Computed values

crystal	symmetry	functional	result
BaSrCoWO₆	R3m	r2SCAN+U	unit cell volume (hexagonal axes, Z = 3) 389.4 Å³
Au₂O(SeO₃)₂	Pba2	HSE06+D3	unit cell volume (22 atoms) 316.1 Å³; volume per atom 14.37 Å³
MgMo₂Rh₃	P4/mmm	GGA-PBEsol	unit cell volume (Z = 1) 86.64 Å³
ZnAl2Se4	I-4	r²SCAN	unit cell volume 338.5 Å³; number of formula units Z 2